Calculated properties

At the revPBE level, modified-fluorite RuO₂ shows a magnetic moment of 0.00 μB per atom.
At the HSE06+D3 level, monoclinic CrTe₁₆Se₇O₅₆ (Cm, no. 8) shows a magnetic moment of 0.00 μB per atom.
At the hybrid DFT (HSE06) level, the (11-20) surface of hexagonal PtNi₂Cu₃ (P-6m2, no. 187) (6.4 Å thin film) shows a magnetic moment of 0.34 μB per atom.
According to r²SCAN+rVV10, monoclinic Ba₂N₂I (C2/c, no. 15) has a magnetic moment of 0.00 μB per atom.
At the DFT (r2SCAN) level, orthorhombic LiSm₂YTe₅ (Cmc2₁, no. 36) (remark: 4f moments left out) shows a magnetic moment of 0.00 μB per atom.
According to hybrid DFT (HSE06), FePSe4 (C2/m) has a magnetic moment of 0.17 μB per atom.
At the HSEsol level, rhombohedral In₄GeSe₈ (R3m, no. 160) shows a magnetic moment of 0.00 μB per atom.
At the r²SCAN+rVV10 level, rhombohedral NiSb₂Te₅ (R-3m, no. 166) shows a magnetic moment of 0.00 μB per atom.
At the DFT (r2SCAN) level, tetragonal La₁₀US₁₆ (P-4, no. 81) shows a magnetic moment of 0.12 μB per atom.
According to DFT (r2SCAN), monoclinic Al₄Si₃O₁₂ (C2/m, no. 12) has a magnetic moment of 0.00 μB per atom.
According to DFT (r2SCAN), monoclinic SrCu(SeO₃)₂ (C2/c, no. 15) has a magnetic moment of 0.00 μB per atom.
According to PBE+D3, GdNi (Cmcm) (remark: in its own antiferromagnetic order) has a magnetic moment of 0.00 μB per atom. Experiment gives GdNi (Cmcm) a saturation moment per atom of 3.7 μB (bulk magnetization).
According to DFT (r2SCAN), orthorhombic Ti₅Pd₆Al (Cmmm, no. 65) has a magnetic moment of 0.06 μB per atom.
According to hybrid DFT (HSE06), cubic Cr₂AgS₄ (Fd-3m, no. 227) (tetrahedral spin order) has a magnetic moment of 0.00 μB per atom.
At the DFT (r2SCAN) level, Ta3Co4B7 (Cmcm) shows a magnetic moment of 0.08 μB per atom.
According to DFT (r2SCAN), orthorhombic RaLaFe₂O₅ (Pbam, no. 55) has a magnetic moment of 0.00 μB per atom.
According to r²SCAN+rVV10, orthorhombic EuCuScTe₃ (Cmcm, no. 63) has a magnetic moment of 1.17 μB per atom.
According to r²SCAN+U+rVV10, trigonal K₃Ag₂MnCl₉ (P-3m1, no. 164) has a magnetic moment of 0.00 μB per atom.
At the DFT (r2SCAN) level, Hf2CuZnGe2 (Immm) shows a magnetic moment of 0.00 μB per atom.
According to DFT (PBEsol), tetragonal Fe₆GaCd (P4/mmm, no. 123) (in the unit cell of Fe₆GaIn) has a magnetic moment of 1.79 μB per atom.
At the DSH level, monoclinic Cd₂MnI₅Cl (Cm, no. 8) (ε_[100] = +1.5%, uniaxial) shows a magnetic moment of 0.56 μB per atom.
According to DFT (r2SCAN), tetragonal CoNi₂InN (P4/mmm, no. 123) has a magnetic moment of 0.26 μB per atom.
At the DFT (r2SCAN) level, orthorhombic FeCo₃Ni₄ (Immm, no. 71) (in the unit cell of FePt₃Ni₄) shows a magnetic moment of 1.44 μB per atom.
According to DFT (r2SCAN), monoclinic EuSnF₇ (P2₁, no. 4) has a magnetic moment of 0.67 μB per atom.